First-principles data

Q: What does r2SCAN+rVV10 give for a NiSi2(110) contact to ML antimonene?
A: The unrelaxed work of separation is 0.572 J/m², the spacing is 2.70 Å, the work function of the contact is 4.86 eV and the change of vacuum level on adding the sheet is -0.634 eV.

Q: What does r2SCAN+SOC give for Cu3AgPd2 (space group I4/mmm) (I4/mmm order with 67% unlike pairs) (remark: doubtful: it includes the strain energy of another functional's geometry)?
A: The energy relative to the P4/mmm order is -7.664 meV/atom.

Task: estimate the HSE06 + SOC result for the In0.5Al0.5As/In0.375Al0.625As heterojunction on a (001) InP substrate.
Answer: electron barrier from the first layer into the second 0.172 eV, hole barrier from the first layer into the second 0.010 eV, computed first layer's gap 1.429 eV and computed second layer's gap 1.611 eV

Q: What does r2SCAN+rVV10 give for IrAg3I2Cl6 (space group C2/m)?
A: The electrons per atom (filled shells, Cl 3p) is 5.4 and the band centre from the Fermi level (filled shells, Cl 3p) is -3.24 eV.

Task: estimate the r2SCAN meta-GGA result for Ca3TeO6 (space group P21/c).
Answer: elastic constant (C46) -6.0 GPa

Q: What does r2SCAN meta-GGA give for a (111)-oriented surface of full-Heusler SnHfNi2 (top layer a half layer of Sn, then Ni)?
A: The tensile surface stress averaged over directions is 2.2 N/m.

Q: What does PET-OMat-S (machine-learned potential) give for CdHg2SeTe2 (space group P3m1)?
A: The elastic constant C44 is 12.83 GPa, the Poisson's ratio (Hill average) is 0.324, the longitudinal speed of sound in a polycrystal is 2.869 km/s, the transverse speed of sound in a polycrystal is 1.463 km/s and the elastic Debye temperature is 149.9 K.

Task: estimate the r2SCAN meta-GGA result for SrBa3Ge2 (space group Ibam).
Answer: quadrupole coupling size (Ge) 5.29 MHz and highest NQR line (Ge) 0.849 MHz

Q: What does r2SCAN meta-GGA give for Ni3Mn2La (space group P6/mmm)?
A: The electrons per atom (filled shells, La 5d) is 2.5, the band centre from the Fermi level (filled shells, La 5d) is -2.67 eV, the electrons per atom (filled shells, La 4f) is 0.2, the band centre from the Fermi level (filled shells, La 4f) is -1.80 eV, the electrons per atom (filled shells, Mn 3d) is 5.6 and the band centre from the Fermi level (filled shells, Mn 3d) is -2.78 eV.

Task: estimate the r2SCAN meta-GGA result for Al2Zn3Ag6 (space group R-3m).
Answer: field gradient Vzz (Al) -0.56 ×10²¹ V/m², field gradient's asymmetry (Al) 0.00, quadrupole coupling size (Al) 1.99 MHz and highest NQR line (Al) 0.597 MHz

Task: estimate the r2SCAN meta-GGA result for Cu2Pd2TiHf2As4 (space group Pm).
Answer: electrons per atom (filled shells, Cu 3d) 9.6, band centre from the Fermi level (filled shells, Cu 3d) -3.96 eV, electrons per atom (filled shells, As 4s) 1.6, band centre from the Fermi level (filled shells, As 4s) -12.24 eV, electrons per atom (filled shells, As 4p) 3.9 and band centre from the Fermi level (filled shells, As 4p) -4.37 eV

Q: What does r2SCAN meta-GGA give for CoZrHfSi2 (space group C2/m)?
A: The electrons per atom (filled shells, Si 3p) is 3.0 and the band centre from the Fermi level (filled shells, Si 3p) is -3.70 eV.

Q: What does r2SCAN meta-GGA give for silver tellurate (space group Pbam)?
A: The computed band gap with spin-orbit coupling is 0.00 eV.

Task: estimate the r2SCAN meta-GGA result for PdTiHf2N (space group P4/mmm).
Answer: interband ε2 (0.5 eV) 27, interband ε2 (0.75 eV) 26, interband ε2 (1 eV) 24, interband ε2 (1.25 eV) 23, interband ε2 (1.5 eV) 22 and interband ε2 (2 eV) 17

Q: What does r2SCAN meta-GGA give for HgZn2CoMg2 (space group C2/m) (remark: without LO-TO splitting)?
A: The top optical phonon is 285 cm-1.

Q: What does r2SCAN+U give for CrSiF6 (space group P-1)?
A: The isochoric specific heat at 298 K is 0.774 J/(g K).